Within DFT (PBEsol), the cesium rubidium manganese fluoride CsRbMnF5 (#47) is found to have a unit cell volume of 158.6 Å³ and a number of atoms in the cell of 8. Within PET-OMat-S (machine-learned potential), ZrMoTi2Si4 (Pmmm) is found to have a unit cell volume (8 atoms) of 124.5 Å³ and a volume per atom of 15.57 Å³.